DFT results

We ran PET-OMat-S (machine-learned potential) on Ti5Pd6Al [No. 71] and found that its E_form is -0.60 eV/atom.